DFT results

compound  symmetry  theory  remark  result  experiment
orthorhombic Cr1 Ru1  Pmma  DFT (r2SCAN)  -  mass per unit volume 9.61 g/cm3; energy relative to competing phases 133 meV atom⁻¹; E_coh per atom 4.76 eV/atom; electronic DOS g(EF) 1.12 per eV per atom  -
monoclinic Ba1 La1 S4 Sc2 Se2 Tl1  Cc  DFT (r2SCAN)  -  mass per unit volume 5.04 g/cm3; energy relative to competing phases 51 meV atom⁻¹; E_coh per atom 5.03 eV/atom  -
Zr–Mg–O glass (21.9 at.% Zr, 17.2 at.% Mg and 60.9 at.% O)  -  r2SCAN+rVV10  a learned potential made the glass  mass density ρm 4.551 g/cm3; Young's modulus 129.518 GPa; average cation coordination number 5.626; average nearest-neighbor bond length 2.085 Å; formation energy -3.388 eV/atom  -
tetragonal Nb1 Sb1 Se4  P4122  r2SCAN+rVV10  -  mass per unit volume 5.56 g/cm3; energy relative to competing phases 51 meV atom⁻¹; E_coh per atom 3.98 eV/atom; electronic DOS g(EF) 0.14 per eV per atom  -
tetragonal Co2 Pt1 W1  I-4m2  DFT (r2SCAN)  -  mass per unit volume 15.84 g/cm3; energy relative to competing phases 77 meV atom⁻¹; E_coh per atom 5.83 eV/atom; electronic DOS g(EF) 0.53 per eV per atom  -
orthorhombic Al1 Ga2 N3  Cmc21  rev-vdW-DF2  -  mass per unit volume 5.12 g/cm3; energy relative to competing phases 2 meV atom⁻¹  -
In–Zn–O glass (28.7 at.% In, 14.1 at.% Zn and 57.2 at.% O)  -  r2SCAN+rVV10  a learned potential made the glass  dens. 6.50 g/cm3  -
hexagonal C1 Re1 W1  P63mc  DFT (r2SCAN)  -  mass per unit volume 17.66 g/cm3; energy relative to competing phases 132 meV atom⁻¹; E_coh per atom 7.69 eV/atom; electronic DOS g(EF) 0.65 per eV per atom  -
La2Zn2O5  Pnma  DFT (r2SCAN)  -  mass per unit volume 6.49 g/cm3; energy relative to competing phases 52 meV atom⁻¹; E_coh per atom 5.50 eV/atom  -
trigonal C1 Sc2  P-3m1  HSE06+D3  -  mass per unit volume 3.29 g/cm3; energy relative to competing phases 61 meV atom⁻¹  -
monoclinic Ag5 Bi1 S3 Se1  P21  r2SCAN+rVV10  -  mass per unit volume 7.52 g/cm3; energy relative to competing phases 12 meV atom⁻¹; E_coh per atom 3.22 eV/atom; electronic DOS g(EF) 0.01 per eV per atom  -
cubic O6 Se2 Sn1  Pa-3  r2SCAN+rVV10  -  mass per unit volume 4.57 g/cm3; energy relative to competing phases -32 meV atom⁻¹; E_coh per atom 4.07 eV/atom  density = 4.534 g/cm³ (α, cubic, single crystal, calculated from X-ray cell)
BaHf4Se8  R-3m  r2SCAN+rVV10  -  mass per unit volume 6.52 g/cm3; energy relative to competing phases 18 meV atom⁻¹; E_coh per atom 5.54 eV/atom; electronic DOS g(EF) 0.32 per eV per atom  -
cubic Mo1 Ta1 Ti1 W1  F-43m  DFT (r2SCAN)  -  mass per unit volume 12.93 g/cm3; average nearest-neighbour interatomic distance 2.769 Å; a-axis lattice constant 6.394 Å; average Ti-site bond length (8 nearest neighbors) 2.769 Å  -
La3AlTe6  Cmc21  DFT (r2SCAN)  -  mass per unit volume 5.50 g/cm3; energy relative to competing phases 17 meV atom⁻¹; E_coh per atom 4.44 eV/atom  -
monoclinic (C5H5NBr)(BF4)  C2/c  DFT (r2SCAN)  -  mass per unit volume 1.97 g/cm3; energy relative to competing phases 164 meV atom⁻¹; E_coh per atom 4.83 eV/atom  -